Simulation summary

| Formula | Symmetry | Method | Volume of the unit cell [Å³] | Number of formula units Z |
|---|---|---|---|---|
| orthorhombic BaPdH | Cmcm | r2SCAN | 281.5 | 4 |